Calculated properties

PET-OMat-S (machine-learned potential) gives PtCo2Ir (C2/m) a unit cell volume of 106.4 Å³, a number of atoms in the cell of 8 and a volume per atom of 13.31 Å³.
r2SCAN gives Ti12Ga3Ge (Pmmm) a unit-cell volume (16 atoms) of 259.5 Å³ and a volume per atom of 16.22 Å³.
r2SCAN+rVV10 predicts that LuBrF (R-3m) has a unit cell volume (hexagonal axes, 18 atoms) of 376.6 Å³.
r2SCAN predicts that BaGeSi (P2_13) has a cell volume V (Z = 4) of 320.2 Å³.
PBE+D3(BJ) predicts that AuLiTe (P6_3/mmc) (remark: doubtful: it relaxed to a cell whose proportions differ from the given one's by over 8%) has a volume of the unit cell of 131.3 Å³, a number of atoms in the cell of 6 and a volume per atom of 21.89 Å³.
rVV10 gives face-centered cubic Kr a unit cell volume of 169.0 Å³, a number of atoms in the cell of 4 and a volume per atom of 42.26 Å³.
r2SCAN gives InTiZr2 (P4/mmm) a volume of the unit cell (Z = 1) of 84.80 Å³.
r2SCAN gives FeCaPH (P4/nmm) a volume of the conventional unit cell of 117.6 Å³ and a number of atoms in the cell of 8.
GFN1-xTB (tight binding) predicts that SiGe (P63/mmc) has a conventional cell volume (4 atoms) of 74.32 Å³.
PBEsol gives FeBe4Al (F-43m) a unit-cell volume (Z = 4) of 211.2 Å³.
PET-OMAD-S (machine-learned potential) predicts that defect chalcopyrite ZnGa2Se4 (I-4) has a conventional cell volume of 329.1 Å³ and a number of atoms in the cell of 14.
HSE06 predicts that Cd2Pb2S3Te (Cm) has a unit cell volume of 420.7 Å³ and a number of formula units Z of 2.
r2SCAN gives SnSiGeO6 (P1) a cell volume V of 129.2 Å³, a number of atoms in the cell of 9 and a volume per atom of 14.36 Å³.
PET-OMAD-S (machine-learned potential) gives Nb3S (Pm-3n) a unit cell volume (8 atoms) of 125.8 Å³.
r2SCAN gives AlBO3 (Cc) a volume of the unit cell (Z = 4) of 201.0 Å³.
AM05 predicts that GaPd2Mg (Cmcm) has a cell volume V (Z = 4) of 236.2 Å³.
PBE+U predicts that VZnTlO4 (P2_1) has a unit-cell volume of 495.6 Å³ and a number of formula units Z of 4.
r2SCAN predicts that Ti5Se4 (I4/m) has a cell volume V (18 atoms) of 327.6 Å³ and a volume per atom of 18.20 Å³.
SevenNet-0 (machine-learned potential) predicts that ordered Li3Sb0.5As0.5 (R-3m) has a unit cell volume (hexagonal axes) of 379.6 Å³ and a number of atoms in the cell of 24.
PBEsol predicts that Ti2ZrN3 (C2/m) has a cell volume V (24 atoms) of 245.0 Å³.
r2SCAN gives MgZn2S2Te (Imm2) a unit cell volume (Z = 2) of 282.5 Å³.
PBEsol gives B7N3P3As (Imm2) a volume of the unit cell (Z = 2) of 258.0 Å³.
r2SCAN+rVV10 gives In5NaTe8 (I-4m2) a unit cell volume of 1015 Å³, a number of atoms in the cell of 28 and a volume per atom of 36.25 Å³.
r2SCAN predicts that UAsSe (P4/nmm) has a cell volume (Z = 2) of 138.9 Å³.